According to G0W0 from r2SCAN (with r2SCAN's spin-orbit coupling added), Be1 O2 Zn1 in No. 122 has a calculated excess of the least direct gap over the band gap by G0W0 with spin-orbit coupling of 0.00 eV.